Au2Sn in I4/mmm / DFT-r2SCAN / shear modulus G: 20.5 GPa / E: 57.3 GPa / Poisson's ratio (μ): 0.40 / density: 14.1 g/cm³ / bulk modulus −V(∂P/∂V): 88.7 GPa / A^U: 1.2